DFT results

TlDyTe2 in #166 by r2SCAN+rVV10 => cell volume (hexagonal axes, Z = 3) 406.8 Å³
Ga2Te2Se in I41md by PET-OMat-S (machine-learned potential) => cell volume (Z = 4) 723.3 Å³, volume per atom 36.16 Å³
PtAuO2 in #10 by vdW-DF2 => cell volume 128.2 Å³, number of atoms in the cell 8, volume per atom 16.02 Å³
RbCN5O2 in #9 by HSE06 => cell volume (Z = 4) 573.9 Å³